Computed values

| crystal | case | theory | first optically allowed excitonic transition energy (using the HSE06 bandgap) [eV] |
|---|---|---|---|
| low quartz (SiO<sub>2</sub>) | gap: HSE06 | the Bethe-Salpeter equation (on r2SCAN's bands, from HSE06's gap) | 7.89 |